Computed values

With HSE06, with r2SCAN's spin-orbit correction, we obtain for rocksalt barium telluride (space group Fm-3m, no. 225) a calculated photodiode band gap of 2.08 eV.
With HSE06, with r2SCAN's spin-orbit correction, we obtain for LiSrLaF6 (lithium strontium lanthanum fluoride) (space group P3, no. 143) a calculated photodiode band gap of 9.58 eV.
With HSE06, with r2SCAN's spin-orbit correction, we obtain for Cs2MgH2F2 (space group I4/mmm, no. 139) (wavelength: 248, thickness: 2000, diameter: 50, bias: 3, gap: HSE06, bands: semilocal) a calculated photodiode band gap of 4.65 eV.